First-principles data

- Li₂BaPt₃ (P6/mmm, #191): r2SCAN volume of the unit cell (6 atoms) 108.0 Å³
- V₅Sn (Cmmm, #65): r2SCAN volume of the unit cell (Z = 2) 173.3 Å³, volume per atom 14.45 Å³
- TiMn₂ (P6₃/mmc, #194): MACE-MPA-0 (machine-learned potential) volume of the unit cell (Z = 4) 152.1 Å³, volume per atom 12.68 Å³
- ZrMn₄P₂ (P4₂/mnm, #136): PBE volume of the unit cell (Z = 2) 172.1 Å³
- LuSc₂N₃ (Immm, #71): r2SCAN volume of the unit cell 145.5 Å³, number of formula units Z 2, volume per atom 12.12 Å³
- TaVIr6 (P-6m2): MACE-MPA-0 (machine-learned potential) volume of the unit cell (Z = 1) 116.9 Å³
- TlY₂O₂ (I4/mmm, #139): r2SCAN volume of the unit cell 206.3 Å³, number of formula units Z 2
- In3PAs2 (Imm2): GFN1-xTB (tight binding) volume of the unit cell (12 atoms) 330.2 Å³
- TiSiC₂ (P6₃mc, #186): PBE volume of the unit cell (Z = 2) 94.52 Å³
- MgZnAl4O8 (F-43m): CHGNet 0.3.0 (machine-learned potential) volume of the unit cell 545.6 Å³, number of atoms in the cell 56
- Li2SiN2 (I4/mmm): AM05 volume of the unit cell (10 atoms) 143.4 Å³
- YTaAl (P4/nmm): r2SCAN+SOC volume of the unit cell 135.7 Å³, number of formula units Z 2